film of disilicon dinitride oxide (100) (Cmc2<sub>1</sub>) on 1L-MoS<sub>2</sub> / r2SCAN+rVV10 (remark: carriers leaked into the film; this method missed its lab check) / film's static dielectric constant along the surface normal: 5.47
film of zirconia (001) (P4<sub>2</sub>/nmc) on titanium aluminide (110) (P4/mmm) / r2SCAN+rVV10 (remark: this method missed its lab check) / film's static dielectric constant along the surface normal: 17.9
film of silica (100) (I-42d) on titanium (0001) (P6<sub>3</sub>/mmc) / r2SCAN+rVV10 (remark: this method missed its lab check) / film's static dielectric constant along the surface normal: 3.78
film of lanthanum yttrium oxide (100) (Pnma) on vanadium nitride (100) (Fm-3m) / r2SCAN+rVV10 (remark: this method missed its lab check) / film's static dielectric constant along the surface normal: 27.3
I-42m Zr3GeO8(001) on P42/mnm MoO2(001) / r2SCAN+rVV10 (remark: this method missed its lab check) / film's static dielectric constant along the surface normal: 15.7
Fd-3m MgAl2O4(100) on Fm-3m Rh(100) / r2SCAN+rVV10 (remark: this method missed its lab check) / film's static dielectric constant along the surface normal: 7.97
film of yttrium oxyfluoride (01-12) (R-3m) on tungsten (111) (Im-3m) / r2SCAN+rVV10 (remark: this method missed its lab check) / film's static dielectric constant along the surface normal: 12.0